First-principles data

C<sub>4</sub>H<sub>14</sub>F<sub>5</sub>InN<sub>2</sub> [#72], n-type carriers
functional: r2SCAN with spin–orbit coupling
Seebeck coefficient at 600 K (doping 1e+18 per cm³): -645 μV/K
Seebeck coefficient at 600 K (doping 1e+19 per cm³): -447 μV/K
Seebeck coefficient at 600 K (doping 1e+20 per cm³): -253 μV/K
Seebeck coefficient at 600 K (doping 1e+21 per cm³): -82 μV/K